First-principles data

orthorhombic La₂AgSn₃ [Fmmm, No. 69] | DFT (r2SCAN) | energy above hull 57 meV/atom | cohesive energy 4.10 eV/atom | states at Fermi level 0.35 per eV per atom | unenhanced Sommerfeld coefficient 4.98 mJ/(mol K²) | density 7.20 g/cm³ | formation energy with spin-orbit coupling -0.683 eV/atom
tetragonal ZrTiSi [P4/nmm, No. 129] | DFT (r2SCAN) | energy above hull 9 meV/atom | cohesive energy 5.85 eV/atom | states at Fermi level 0.47 per eV per atom | unenhanced Sommerfeld coefficient 3.33 mJ/(mol K²) | density 5.22 g/cm³
rhombohedral Ca₃Pt₇B₂ [R-3m, No. 166] | DFT (r2SCAN) | energy above hull 0.0 meV/atom | cohesive energy 5.78 eV/atom | states at Fermi level 0.19 per eV per atom | unenhanced Sommerfeld coefficient 5.4 mJ/(mol K²) | density 12.65 g/cm³ | formation energy with spin-orbit coupling -0.889 eV/atom
YbRu2Si2 [I4/mmm] | DFT (r2SCAN) | energy above hull 0.0 meV/atom | cohesive energy 5.66 eV/atom | states at Fermi level 1.16 per eV per atom | unenhanced Sommerfeld coefficient 13.70 mJ/(mol K²) | density 8.66 g/cm³ | formation energy with spin-orbit coupling -0.877 eV/atom